First-principles data

- SrZn2N2 in P-3m1: PBEsol unit cell volume 65.80 Å³, number of atoms in the cell 5
- CoAs in Pnma: r2SCAN unit cell volume (Z = 4) 105.7 Å³
- InGaAsSb in R3m: PBEsol unit cell volume (hexagonal axes) 343.1 Å³, number of formula units Z 3, volume per atom 28.59 Å³
- GaAl5AsP5 in Pmm2: GFN1-xTB (tight binding) volume of the unit cell (12 atoms) 258.7 Å³
- Zn3S2Se in Cm: MACE-MPA-0 (machine-learned potential) unit cell volume (Z = 4) 513.9 Å³
- AlB5N5As in Cm: PBE+D3(BJ) unit cell volume 294.8 Å³, number of formula units Z 2
- MgBePb2As4 in I-4: HSE06 unit cell volume 415.3 Å³, number of formula units Z 2
- Cu3Ge15O26 in P1: r2SCAN cell volume 458.5 Å³, number of formula units Z 1, volume per atom 10.42 Å³